We ran r2SCAN+rVV10 on KZnPuS3 [#63] and found that its effective density of valence states at 300 K is 7.6e+19 per cm³, its distance to the next valence band of its spin is 0.08 eV and its distance to the valence top of the other spin is 1.75 eV.
We ran r2SCAN meta-GGA on La2Co [#62] and found that its nearest neighbours (La–Co) is 2.29 Å.
We ran r2SCAN meta-GGA on ScZrSe3 [#12] and found that its plasma frequency is 3.20 eV, its rms Fermi velocity is 4.96 ×10⁵ m/s, its resistivity times mean free path is 24.2 ×10⁻¹⁶ Ω m², its lowest plasma frequency is 2.43 eV, its highest plasma frequency is 3.90 eV and its resistivity times mean free path along best axis is 16.0 ×10⁻¹⁶ Ω m².
When Y2MoO6(110) deposited on CuGaS2(103) is calculated with r2SCAN+rVV10, the work of separation is 0.882 J/m², the shortest distance across is 1.90 Å and the interface dipole is -0.808 eV.
When ScNi2P2 [#129] is calculated with r2SCAN meta-GGA, the permittivity at 633 nm (ε1) is 4.4 and the permittivity at 633 nm (ε2) is 23.
We ran r2SCAN meta-GGA on the (110) surface plane of Al3TiN4 [#221] (half a layer of Al2N2 termination above AlTiN2) and found that its surface energy is 2.12 J/m².
We ran r2SCAN meta-GGA on the (100) surface plane of Fe8Co2Si [#12] (slab thickness = 13.7 Å) and found that its magnetic moment is 2.20 μB per atom.
When a Ti-on-Li antisite (Ti_Li) in Li3TlTiS4 [#215] (defect formation energy minimized over growth conditions) is calculated with r2SCAN+rVV10 with HSE06 band edges, the formation energy with Fermi level at valence band top (charge +3) is -1.64 eV, the formation energy with Fermi level at valence band top (charge +2) is -1.39 eV, the formation energy with Fermi level at valence band top (charge +1) is -0.49 eV, the formation energy with Fermi level at valence band top (charge 0) is 2.12 eV and the formation energy with Fermi level at valence band top (charge -1) is 5.42 eV.
We ran r2SCAN meta-GGA on KSeO2F [#11] and found that its lowest optical phonon at the zone centre (negative if imaginary) is 47.35 cm⁻¹.
When NaYbP2S6 [#2] is calculated with r2SCAN meta-GGA, the interband ε2 (3 eV) is 0.03 and the interband ε2 (5 eV) is 7.1.
When Be on B's site in Ag2AlBSe4 [I-4] (in the growth that favours it most) is calculated with r2SCAN with HSE06 band edges, the formation energy with Fermi level in mid gap is -0.32 eV.
We ran r2SCAN+rVV10 on Fm-3m ThN(100) on Fd-3m MgSc2S4(110) (remark: this method failed a lab check: work of separation) and found that its work of separation is 1.30 J/m².